Simulation summary

Sc3In3GaN7 in R3m
functional: PET-OMat-S (machine-learned potential)
cell volume (hexagonal axes): 500.9 Å³
number of atoms in the cell: 42

BaPtBiAs in Cmcm
functional: r2SCAN+rVV10
unit cell volume: 424.0 Å³
number of formula units Z: 4
volume per atom: 26.50 Å³

CdSbO2F in P21/m
functional: r2SCAN+rVV10
volume of the unit cell: 152.5 Å³
number of formula units Z: 2
volume per atom: 15.25 Å³

Zr3Ga in Pm-3n
functional: MACE-MPA-0 (machine-learned potential)
volume of the conventional unit cell: 162.0 Å³
number of atoms in the cell: 8
volume per atom: 20.25 Å³